Ce2CoSi3 (P6/mmm, no. 191) by r²SCAN => V_zz(Co) 4.87 ×10²¹ V/m², Co quadrupolar asymmetry parameter η_Q 0.00, Co NQCC (absolute value) 49.5 MHz, maximum cobalt nuclear quadrupole resonance (NQR) frequency 10.6 MHz, V_zz(Si) 2.38 ×10²¹ V/m², Si quadrupolar asymmetry parameter η_Q 0.34
YAsSe (Pnma) by r²SCAN => mean phonon frequency 147 cm⁻¹, θ_D (from mean phonon frequency) 281 K, maximum phonon gap width Δω_max 0 cm⁻¹, phonon zero-point energy E_ZP 27.3 meV atom⁻¹, constant-volume specific heat (Cv, 298 K) 0.295 J/(g K)
Mg2GaPN4 (Pmn21) by an optimally tuned hybrid with spin-orbit coupling => calculated VBM–CBM gap 4.83 eV
V8O (P4_2/mnm, no. 136) by r²SCAN => V/N 12.4 A^3/atom